Simulation summary

Formula  Space group  Method  Electron mass (in the ab plane) [m_e]  Electron mass (along c) [m_e]
rhombohedral Na2LiIrCl6  R3  r2SCAN meta-GGA  9.2  6.9